## aluminium nitride (AlN), Mg_Al–V_N
DFT (r2SCAN) results
binding energy (positive if they attract) (Mg_Al(-1) + v_N(+3) → Mg_Al–v_N(+2)): 2.11 eV
binding energy (positive if they attract) (Mg_Al(-1) + v_N(+2) → Mg_Al–v_N(+1)): 1.73 eV
binding energy (positive if they attract) (Mg_Al(-1) + v_N(+1) → Mg_Al–v_N(0)): 1.19 eV
binding energy (positive if they attract) (Mg_Al(-1) + v_N(0) → Mg_Al–v_N(-1)): 0.57 eV
binding energy (positive if they attract) (Mg_Al(-1) + v_N(-1) → Mg_Al–v_N(-2)): -0.06 eV

## ferroelectric orthorhombic hafnium dioxide, Al_Hf–Si_Hf
PBE0 results
remark: the host may rearrange around Al_Hf–Si_Hf(+2); the host may rearrange around Al_Hf(+1)
binding energy (positive if they attract) (Al_Hf(+1) + Si_Hf(+1) → Al_Hf–Si_Hf(+2)): 0.72 eV

## ordered Hf0.5Zr0.5O2 [Pc], F_O–W_Hf, ordered mixed crystal
hybrid DFT (HSE06) results
binding energy (positive if they attract) (F_O(+1) + W_Hf(+2) → F_O–W_Hf(+3)): -0.41 eV
binding energy (positive if they attract) (F_O(+1) + W_Hf(+1) → F_O–W_Hf(+2)): -0.24 eV
binding energy (positive if they attract) (F_O(+1) + W_Hf(0) → F_O–W_Hf(+1)): 0.00 eV
binding energy (positive if they attract) (F_O(+1) + W_Hf(-1) → F_O–W_Hf(0)): 0.32 eV
binding energy (positive if they attract) (F_O(+1) + W_Hf(-2) → F_O–W_Hf(-1)): 0.62 eV

## indium gallium zinc oxide (InGaZnO4) [P2/m], Al_Ga–Hf_In, ordered mixed crystal
hybrid DFT (HSE06) results
binding energy (positive if they attract) (Fermi level at the valence band's top): 0.06 eV
binding energy (positive if they attract) (Fermi level at mid-gap): 0.06 eV
binding energy (positive if they attract) (Fermi level at the conduction band's bottom): 0.06 eV
binding energy (positive if they attract) (between neutral defects): 0.06 eV

## elemental silicon (Si), Sn_Si–Cu_i
hybrid DFT (HSE06) results
binding energy (positive if they attract) (Sn_Si(0) + Cu_i(+1) → Sn_Si–Cu_i(+1)): 0.06 eV
binding energy (positive if they attract) (Sn_Si(0) + Cu_i(0) → Sn_Si–Cu_i(0)): 0.03 eV

## gallium(III) nitride (GaN), Cd_Ga–In_Ga
DFT (r2SCAN) results
binding energy (positive if they attract) (Cd_Ga(+1) + In_Ga(0) → Cd_Ga–In_Ga(+1)): -0.02 eV
binding energy (positive if they attract) (Cd_Ga(0) + In_Ga(0) → Cd_Ga–In_Ga(0)): -0.03 eV
binding energy (positive if they attract) (Cd_Ga(-1) + In_Ga(0) → Cd_Ga–In_Ga(-1)): -0.06 eV

## cubic yttrium(III) oxide, Hf_Y–N_O
hybrid DFT (HSE06) results
binding energy (positive if they attract) (Hf_Y(+1) + N_O(+2) → Hf_Y–N_O(+3)): -0.36 eV
binding energy (positive if they attract) (Hf_Y(+1) + N_O(0) → Hf_Y–N_O(+1)): 0.32 eV
binding energy (positive if they attract) (Hf_Y(+1) + N_O(-1) → Hf_Y–N_O(0)): 0.71 eV
binding energy (positive if they attract) (Hf_Y(0) + N_O(-1) → Hf_Y–N_O(-1)): 0.46 eV

## monoclinic zirconium oxide, Hf_Zr–Si_Zr
DFT (r2SCAN) results
binding energy (positive if they attract) (Hf_Zr(0) + Si_Zr(+1) → Hf_Zr–Si_Zr(+1)): 0.02 eV
binding energy (positive if they attract) (Hf_Zr(0) + Si_Zr(0) → Hf_Zr–Si_Zr(0)): 0.02 eV
binding energy (positive if they attract) (Hf_Zr(0) + Si_Zr(-1) → Hf_Zr–Si_Zr(-1)): 0.02 eV